DFT results

Ag3AsS4 (silver thioarsenate) in #218 by r2SCAN + spin-orbit coupling (remark: The undoped crystal's own electrons and holes change the coefficient by 10 μV/K or more up to 10¹⁸ per cm³ at 600 K and up to 10¹⁹ at 900 K, and the second set's often at heavier doping and lower temperature too. Those values, of which some even have their sign reversed, hang on the gap, and on giving electrons and holes the same relaxation time. r2SCAN usually makes a gap too narrow. HSE06 gives these bands a gap of 1.38 eV) => Seebeck coefficient S of the undoped material at 600 K -334 μV/K, Seebeck coefficient S of the undoped material at 900 K -220 μV/K
In2CuAgS4 in #82 by r2SCAN + spin-orbit coupling (remark: The undoped crystal's own electrons and holes change the coefficient by 10 μV/K or more up to 10¹⁹ per cm³ at 600 K and up to 10¹⁹ at 900 K, and the second set's often at heavier doping and lower temperature too. Those values, of which some even have their sign reversed, hang on the gap, and on giving electrons and holes the same relaxation time. r2SCAN usually makes a gap too narrow. HSE06 gives these bands a gap of 1.26 eV) => undoped a-axis Seebeck coefficient at room temperature -612 μV/K, undoped a-axis Seebeck coefficient at 600 K -292 μV/K, undoped a-axis Seebeck coefficient at 900 K -194 μV/K, intrinsic c-axis thermopower at room temperature -560 μV/K, intrinsic c-axis thermopower at 600 K -281 μV/K, intrinsic c-axis thermopower at 900 K -187 μV/K
ordered Mg0.2Hg0.4Cd0.4Te in #119 by HSE06 + spin-orbit coupling => Seebeck coefficient S of the undoped material at 600 K -499 μV/K, Seebeck coefficient S of the undoped material at 900 K -332 μV/K
CuBaTeF in #129 by r2SCAN + spin-orbit coupling (remark: The undoped crystal's own electrons and holes change the coefficient by 10 μV/K or more up to 10¹⁸ per cm³ at 900 K, and the second set's often at heavier doping and lower temperature too. Those values hang on the gap, and on giving electrons and holes the same relaxation time. r2SCAN usually makes a gap too narrow. HSE06 gives these bands a gap of 1.72 eV) => Seebeck coefficient S of the undoped material at 600 K -370 μV/K, Seebeck coefficient S of the undoped material at 900 K -284 μV/K
AlCuTeS in #24 by HSE06 + spin-orbit coupling => Seebeck coefficient S of the undoped material at 900 K -456 μV/K
Ge4SiS6 in #9 by r2SCAN + spin-orbit coupling => undoped thermopower at 900 K with ∇T along the direction of best electrical conduction -654 μV/K, undoped Seebeck coefficient along the second-best conducting direction at 900 K -160 μV/K, thermopower S at 900 K (undoped, direction of third-highest electrical conductivity) 184 μV/K
HfTiS4 in C2/m by r2SCAN + spin-orbit coupling (remark: The undoped crystal's own electrons and holes change the coefficient by 10 μV/K or more up to 10¹⁸ per cm³ at 600 K and up to 10¹⁹ at 900 K, and the second set's often at heavier doping and lower temperature too. Those values hang on the gap, and on giving electrons and holes the same relaxation time. r2SCAN usually makes a gap too narrow. HSE06 gives these bands a gap of 1.09 eV) => Seebeck coefficient S of the undoped material at room temperature 70 μV/K, Seebeck coefficient S of the undoped material at 600 K 75 μV/K, Seebeck coefficient S of the undoped material at 900 K 79 μV/K
TlSe-type In0.5Ga0.5Te by r2SCAN + spin-orbit coupling (remark: The undoped crystal's own electrons and holes change the coefficient by 10 μV/K or more up to 10²⁰ per cm³ at 300 K, up to 10²⁰ at 600 K and up to 10²⁰ at 900 K, and the second set's often at heavier doping and lower temperature too. Those values, of which some even have their sign reversed, hang on the overlap, and on giving electrons and holes the same relaxation time. r2SCAN can close a real gap. HSE06 gives these bands a gap of 0.05 eV) => Seebeck coefficient S of the undoped material at room temperature -14 μV/K, Seebeck coefficient S of the undoped material at 600 K -25 μV/K, Seebeck coefficient S of the undoped material at 900 K -37 μV/K
Sc2ZnS4 in #227 by r2SCAN + spin-orbit coupling (remark: The undoped crystal's own electrons and holes change the coefficient by 10 μV/K or more up to 10¹⁸ per cm³ at 900 K, and the second set's often at heavier doping and lower temperature too. Those values hang on the gap, and on giving electrons and holes the same relaxation time. r2SCAN usually makes a gap too narrow. HSE06 gives these bands a gap of 1.53 eV) => Seebeck coefficient S of the undoped material at 600 K -320 μV/K, Seebeck coefficient S of the undoped material at 900 K -194 μV/K
AgLaCa2Se4 in #10 by r2SCAN + spin-orbit coupling (remark: The undoped crystal's own electrons and holes change the coefficient by 10 μV/K or more up to 10¹⁸ per cm³ at 900 K, and the second set's often at heavier doping and lower temperature too. Those values hang on the gap, and on giving electrons and holes the same relaxation time. r2SCAN usually makes a gap too narrow. HSE06 gives these bands a gap of 1.75 eV) => undoped thermopower at 900 K with ∇T along the direction of best electrical conduction -377 μV/K, undoped Seebeck coefficient along the second-best conducting direction at 900 K -441 μV/K, thermopower S at 900 K (undoped, direction of third-highest electrical conductivity) 520 μV/K
Ga2BaH2 in #164 by HSE06 + spin-orbit coupling => undoped a-axis Seebeck coefficient at room temperature -5 μV/K, undoped a-axis Seebeck coefficient at 600 K -2 μV/K, undoped a-axis Seebeck coefficient at 900 K 2 μV/K, intrinsic c-axis thermopower at room temperature -65 μV/K, intrinsic c-axis thermopower at 600 K -104 μV/K, intrinsic c-axis thermopower at 900 K -128 μV/K
skippenite (Bi2TeSe2) by r2SCAN + spin-orbit coupling (remark: The undoped crystal's own electrons and holes change the coefficient by 10 μV/K or more up to 10¹⁹ per cm³ at 300 K, up to 10²⁰ at 600 K and up to 10²⁰ at 900 K, and the second set's often at heavier doping and lower temperature too. Those values, of which some even have their sign reversed, hang on the gap, and on giving electrons and holes the same relaxation time. r2SCAN usually makes a gap too narrow. HSE06 gives these bands a gap of 0.19 eV) => Seebeck coefficient S of the undoped material at room temperature -106 μV/K, Seebeck coefficient S of the undoped material at 600 K -55 μV/K
AgCuS (silver copper sulfide) in #63 by r2SCAN + spin-orbit coupling (remark: The undoped crystal's own electrons and holes change the coefficient by 10 μV/K or more up to 10¹⁹ per cm³ at 600 K and up to 10²⁰ at 900 K, and the second set's often at heavier doping and lower temperature too. Those values, of which some even have their sign reversed, hang on the gap, and on giving electrons and holes the same relaxation time. r2SCAN usually makes a gap too narrow. HSE06 gives these bands a gap of 1.03 eV) => undoped a-axis Seebeck coefficient at room temperature 506 μV/K, undoped a-axis Seebeck coefficient at 600 K 132 μV/K, undoped a-axis Seebeck coefficient at 900 K 23 μV/K
AuLaSb2 in #129 by r2SCAN + spin-orbit coupling (remark: The undoped crystal's own electrons and holes change the coefficient by 10 μV/K or more up to 10²¹ per cm³ at 300 K, up to 10²¹ at 600 K and up to 10²¹ at 900 K, and the second set's often at heavier doping and lower temperature too. Those values, of which some even have their sign reversed, hang on the overlap, and on giving electrons and holes the same relaxation time. r2SCAN can close a real gap. HSE06 gives these bands no gap) => undoped a-axis Seebeck coefficient at 900 K -30 μV/K, intrinsic c-axis thermopower at room temperature 21 μV/K, intrinsic c-axis thermopower at 600 K 48 μV/K, intrinsic c-axis thermopower at 900 K 68 μV/K
SnMgAg2Se4 in #82 by r2SCAN + spin-orbit coupling (remark: The undoped crystal's own electrons and holes change the coefficient by 10 μV/K or more up to 10¹⁹ per cm³ at 900 K, and the second set's often at heavier doping and lower temperature too. Those values hang on the gap, and on giving electrons and holes the same relaxation time. r2SCAN usually makes a gap too narrow. HSE06 gives these bands a gap of 1.27 eV) => undoped a-axis Seebeck coefficient at 600 K -483 μV/K, undoped a-axis Seebeck coefficient at 900 K -332 μV/K, intrinsic c-axis thermopower at 600 K -441 μV/K, intrinsic c-axis thermopower at 900 K -312 μV/K
RhAsTe in #198 by r2SCAN + spin-orbit coupling (remark: The undoped crystal's own electrons and holes change the coefficient by 10 μV/K or more up to 10¹⁸ per cm³ at 600 K and up to 10¹⁹ at 900 K, and the second set's often at heavier doping and lower temperature too. Those values hang on the gap, and on giving electrons and holes the same relaxation time. r2SCAN usually makes a gap too narrow. HSE06 gives these bands a gap of 0.96 eV) => Seebeck coefficient S of the undoped material at 600 K 356 μV/K, Seebeck coefficient S of the undoped material at 900 K 196 μV/K
Sb2TeSe2 in R-3m by HSE06 + spin-orbit coupling => Seebeck coefficient S of the undoped material at room temperature -255 μV/K
Sn2PtFeNb2 in #122 by r2SCAN + spin-orbit coupling (remark: The undoped crystal's own electrons and holes change the coefficient by 10 μV/K or more up to 10¹⁸ per cm³ at 600 K and up to 10¹⁹ at 900 K, and the second set's often at heavier doping and lower temperature too. Those values, of which some even have their sign reversed, hang on the gap, and on giving electrons and holes the same relaxation time. HSE06 gives these bands a gap of 1.08 eV) => Seebeck coefficient S of the undoped material at 600 K -391 μV/K, Seebeck coefficient S of the undoped material at 900 K -237 μV/K
TaAs2 (tantalum diarsenide) in #12 by HSE06 + spin-orbit coupling => thermopower S at room temperature (undoped, direction of third-highest electrical conductivity) 85 μV/K, thermopower S at 600 K (undoped, direction of third-highest electrical conductivity) 53 μV/K, thermopower S at 900 K (undoped, direction of third-highest electrical conductivity) 37 μV/K
SnRhTe in #14 by r2SCAN + spin-orbit coupling (remark: The undoped crystal's own electrons and holes change the coefficient by 10 μV/K or more up to 10¹⁸ per cm³ at 300 K, up to 10¹⁹ at 600 K and up to 10²⁰ at 900 K, and the second set's often at heavier doping and lower temperature too. Those values hang on the gap, and on giving electrons and holes the same relaxation time. r2SCAN usually makes a gap too narrow. HSE06 gives these bands a gap of 0.49 eV) => Seebeck coefficient S of the undoped material at room temperature 72 μV/K, Seebeck coefficient S of the undoped material at 600 K 33 μV/K, Seebeck coefficient S of the undoped material at 900 K 18 μV/K
Bi3LaS6 in #11 by HSE06 + spin-orbit coupling => undoped thermopower at 900 K with ∇T along the direction of best electrical conduction -219 μV/K, undoped Seebeck coefficient along the second-best conducting direction at 900 K -250 μV/K, thermopower S at 900 K (undoped, direction of third-highest electrical conductivity) 204 μV/K
CaZn2As2 in P-3m1 by r2SCAN + spin-orbit coupling (remark: The undoped crystal's own electrons and holes change the coefficient by 10 μV/K or more up to 10¹⁸ per cm³ at 900 K, and the second set's often at heavier doping and lower temperature too. Those values hang on the gap, and on giving electrons and holes the same relaxation time. r2SCAN usually makes a gap too narrow. HSE06 gives these bands a gap of 1.18 eV) => Seebeck coefficient S of the undoped material at 600 K -267 μV/K, Seebeck coefficient S of the undoped material at 900 K -201 μV/K
InBiSe2 in #12 by r2SCAN + spin-orbit coupling (remark: The undoped crystal's own electrons and holes change the coefficient by 10 μV/K or more up to 10²⁰ per cm³ at 300 K, up to 10²⁰ at 600 K and up to 10²⁰ at 900 K, and the second set's often at heavier doping and lower temperature too. Those values hang on the overlap, and on giving electrons and holes the same relaxation time. r2SCAN can close a real gap. HSE06 gives these bands no gap) => undoped thermopower at room temperature with ∇T along the direction of best electrical conduction 61 μV/K, undoped thermopower at 600 K with ∇T along the direction of best electrical conduction 99 μV/K, undoped thermopower at 900 K with ∇T along the direction of best electrical conduction 110 μV/K, undoped Seebeck coefficient along the second-best conducting direction at room temperature -26 μV/K, undoped Seebeck coefficient along the second-best conducting direction at 600 K -50 μV/K, undoped Seebeck coefficient along the second-best conducting direction at 900 K -71 μV/K
InSbS in #12 by HSE06 + spin-orbit coupling => Seebeck coefficient S of the undoped material at 900 K -396 μV/K